Simulation summary

With GGA-PBEsol, we obtain for MgSc2In in Pmmm, orthorhombic an electron-phonon resistivity at 300 K of 31.7 μΩ-cm.
With r²SCAN, we obtain for Ca3LaPt8 in P3m1, trigonal a zz component of the La electric-field-gradient tensor in its principal axis system of 0.64 ×10²¹ V/m², an electric field gradient asymmetry η at the lanthanum nucleus of 0.00, an unsigned quadrupole coupling constant (QCC) of La of 3.19 MHz and a max. NQR freq. (La) of 0.683 MHz.
With r2SCAN+rVV10, we obtain for K3LaAc2S6 in C2/m a m*h,b of 3.0 m0, an effective mass of holes in a direction inclined at 24° to [101] of 3.1 m0 and an effective mass of holes in a direction inclined at 18° to [10−1] of 5.8 m0.
Calculations on Y2Cu2Ge3 in Cmcm, orthorhombic with r²SCAN yield a net spin moment of 0.00 μ_B/atom.
Calculations on zinc-blende BN (+2.25% shear deformation between [110] and [001]) with GGA-PBEsol yield a lowest zone-center optical phonon frequency (negative if imaginary) of 1016 cm-1.
With PET-MAD-S 1.6 (machine-learned potential), we obtain for Sc2GaAl2N5 in R-3m, rhombohedral an elastic stiffness coefficient c44 of 149.4 GPa, a Voigt-Reuss-Hill Poisson ratio ν_VRH of 0.213, an isotropic aggregate VP of 9.620 km s⁻¹, an isotropic aggregate VS of 5.811 km s⁻¹ and a θD^el of 898.2 K.
With r²SCAN, we obtain for Sc6Rh5Ge in Immm a mean net atomic charge of Sc from Bader analysis of 1.57 e, a mean net atomic charge of Rh from Bader analysis of -1.62 e and a mean net atomic charge of Ge from Bader analysis of -1.32 e.
Calculations on Ba4YCuW2O12 in P4/mmm, tetragonal with r²SCAN yield an elastic constant C11 of 218 GPa, an elastic constant C12 of 92.0 GPa, an elastic constant C13 of 85.7 GPa, an elastic constant C33 of 209 GPa, an elastic constant C44 of 59.5 GPa and an elastic constant C66 of 64.1 GPa.
Calculations on Ga3NPAs in Imm2, orthorhombic with r²SCAN (remark: without LO-TO splitting) yield a top zone-centre optical mode of 473 cm-1.
Calculations on Ti6SeO5 in P-62m, hexagonal (-1% equibiaxial strain in (10-10)) with GFN1-xTB (tight binding) (remark: without LO-TO splitting) yield a top zone-centre optical mode of 363 cm-1.
With r2SCAN with hybrid band edges, we obtain for the GaN/amorphous Zn0.9Al0.1O1.05 interface (remark: a learned potential made the glass; this method failed a lab check: barrier for electrons) a barrier height for electrons going from GaN to Zn0.9Al0.1O1.05 of -0.437 eV.
With r²SCAN, we obtain for Au7Zn5 in C2/m, monoclinic a gold 5d density of states at the Fermi energy per eV per gold atom of 0.063 and a zinc 3d density of states at the Fermi energy per eV per zinc atom of 0.005.
With r²SCAN, we obtain for Zn3WN4 in I-42m (remark: without LO-TO splitting) a top zone-centre optical mode of 888 cm-1.
With r2SCAN+rVV10 with HSE06 band edges, we obtain for Li incorporated on the Hg sublattice in HgIn4As4Se in R3m, rhombohedral (optimal growth conditions for forming the defect) a formation energy ΔEf with the Fermi level at the center of the bandgap of 0.97 eV.
With r²SCAN, we obtain for TiVAg in I4/mmm, tetragonal a mean net atomic charge of Ti from Bader analysis of 0.80 e, a mean net atomic charge of V from Bader analysis of -0.30 e and a mean net atomic charge of Ag from Bader analysis of -0.50 e.
Calculations on Na2Yb(CO3)2F in C2/c with r²SCAN yield a m*h,b of 34 m0.
Calculations on AgAlSnSe4 in I-4 with r2SCAN + spin-orbit coupling yield an undoped Seebeck coefficient at 900 K in the density-of-states scattering model of -814 μV K⁻¹.
With SevenNet-0 (machine-learned potential), we obtain for corundum-type V2O3 (uniaxial strain ε = +2% along [11-20]) an elastic strain energy of 1.044 meV atom⁻¹ and an axial stress under uniaxial loading (tensile positive) of 1.661 GPa.
Calculations on Ca2YW2O8(AsO4) in I41/a, tetragonal with r²SCAN yield an ω_max of 938 cm-1, a phonon band center of 387 cm-1, a Debye temperature from the first moment of the phonon density of states of 743 K, a largest phonon band gap of 203 cm-1, a zero-point vibrational energy of 72.1 meV atom⁻¹ and a gravimetric heat capacity at constant volume (298 K) of 0.412 J/(g K).
Calculations on double perovskite Sr2YRuO6 with r²SCAN yield a mean linear expansion coefficient α at 100 K of 4.1 10⁻⁶/K, a mean linear expansion coefficient α at 200 K of 6.8 10⁻⁶/K, a mean linear expansion coefficient α at 300 K of 8.1 10⁻⁶/K, a mean linear expansion coefficient α at 400 K of 8.7 10⁻⁶/K, a mean linear expansion coefficient α at 500 K of 9.1 10⁻⁶/K and a mean linear expansion coefficient α at 700 K of 9.5 10⁻⁶/K.
Calculations on LaAu3Si2 in C2/m, monoclinic with r²SCAN yield an average Bader volume of La of 21.2 Å³, an average Bader volume of Au of 22.0 Å³ and an average Bader volume of Si of 15.6 Å³.
With r²SCAN, we obtain for Zr2Cu2Ag in P4/mbm, tetragonal a product of resistivity and electron mean free path along the least favourable axis of 18.4 ×10⁻¹⁶ Ω m².
Calculations on NaTl2MoF6 in Fm-3m, cubic with HSE yield a high-frequency dielectric constant of 2.85, a refraction index of 1.69, a birefringence of 0.000, a reflectance in the transparent region below the gap of 0.065 and an αel of 14.5 Å³ per formula unit.
Calculations on Cu2MnAl Heusler alloy in Fm-3m, cubic with r2SCAN+D3 yield a net spin moment of 0.94 μ_B/atom. Experimentally, Cu2MnAl (Fm-3m) has a saturation moment per atom of 1.02 μB (0 K).